- pyrite-type RuTe2: r2SCAN+rVV10 volume of the unit cell (12 atoms) 264.2 Å³, volume per atom 22.02 Å³
- BiO2 (space group C2/c, No. 15): hybrid DFT (HSE06) unit-cell volume 357.6 Å³, number of atoms in the cell 24, volume per atom 14.90 Å³
- Cd3PbSe4 (space group R3m): mBEEF cell volume (hexagonal axes) 760.5 Å³, number of atoms in the cell 24
- ScCdRbSe3 (space group P21/m, No. 11): r2SCAN+rVV10 unit cell volume 341.3 Å³, number of atoms in the cell 12
- TiGaAl (space group P-6m2): DFT-PBEsol cell volume (3 atoms) 46.29 Å³, volume per atom 15.43 Å³
- Nb3TaC2As2 (space group P3m1, No. 156): DFT (r2SCAN) unit cell volume 114.7 Å³, number of formula units Z 1, volume per atom 14.34 Å³
- NbHgSe3 (space group C2, No. 5): r2SCAN+rVV10 volume of the conventional unit cell (Z = 16) 2184 Å³, volume per atom 27.30 Å³
- ZrBaO3 (space group Imma, No. 74): DFT (r2SCAN) volume of the conventional unit cell (20 atoms) 297.4 Å³
- Co2FeAl (space group Fm-3m): DFT-PBE unit cell volume 185.3 Å³, number of atoms in the cell 16
- CdK4P2 (space group R-3m, No. 166): PET-OMat-S (machine-learned potential) unit cell volume (hexagonal axes, 21 atoms) 773.7 Å³
- In16Sc15PrO48 (space group R3, No. 146): r2SCANh cell volume V (hexagonal axes) 2940 Å³, number of formula units Z 3, volume per atom 12.25 Å³
- Sr4SiGeO8 (space group Cmmm, No. 65): rigid-ion Morse (force field) volume of the unit cell 358.2 Å³, number of formula units Z 2, volume per atom 12.79 Å³